First-principles data

crystal, space group, method, result
trigonal NaHf₂CO₂, No. 164, r²SCAN, unit cell volume 73.26 Å³; number of formula units Z 1
monoclinic ScCu₂InO₄, No. 12, GGA-PBEsol, conventional cell volume (16 atoms) 211.1 Å³; volume per atom 13.19 Å³
monoclinic Hg₂NiPdS₄, No. 15, r2SCAN+rVV10, volume of the unit cell (32 atoms) 643.5 Å³
orthorhombic Co₂N, No. 58, r2SCAN+rVV10, unit cell volume (Z = 2) 52.92 Å³